Computed values

Ta2Se8I (I422) by r2SCAN+rVV10 → unit cell volume (44 atoms) 1170 Å³, volume per atom 26.60 Å³
Ru4RhAl5 (P4/mmm) by PBEsol → volume of the unit cell 131.6 Å³, number of atoms in the cell 10
zincblende copper(I) iodide by optB88-vdW → volume of the conventional unit cell (8 atoms) 223.8 Å³
Y2HgSe4 (Fd-3m) by r2SCAN+rVV10 → volume of the unit cell (Z = 8) 1603 Å³
Hg6S5Te (C2) by PET-OMat-S+D3(BJ) (machine-learned potential) → unit cell volume 656.0 Å³, number of atoms in the cell 24
B2 PtAl by LAK → volume of the conventional unit cell (Z = 1) 29.25 Å³
Sr5Sn2Ge (P4/mbm) by r2SCAN → unit cell volume (32 atoms) 1161 Å³
rocksalt lead telluride by PET-OMAD-S (machine-learned potential) → volume of the unit cell 267.1 Å³, number of formula units Z 4
B2 TiPt (Pm-3m) by MACE-MPA-0 (machine-learned potential) → volume of the unit cell 32.26 Å³, number of formula units Z 1
Rb2PtAs2 (Cmcm) by r2SCAN+rVV10 → unit cell volume (20 atoms) 598.0 Å³
ThNI (thorium nitride iodide) (P4/nmm) by optB86b-vdW → volume of the unit cell 155.3 Å³, number of formula units Z 2, volume per atom 25.88 Å³
KAgSc2V4O14 (P21) by HSE06 → unit cell volume (44 atoms) 729.5 Å³
BaAs (P-6m2) by r2SCAN → cell volume 146.1 Å³, number of formula units Z 2
CuIn (Imma) by r2SCAN → volume of the conventional unit cell 141.6 Å³, number of atoms in the cell 8
hexagonal antiperovskite LiBa3N by SevenNet-0 (machine-learned potential) → unit-cell volume 412.6 Å³, number of atoms in the cell 10
Nb2Co3Ag (R-3m) by LDA (remark: doubtful) → volume of the unit cell (hexagonal axes, 18 atoms) 236.0 Å³, volume per atom 13.11 Å³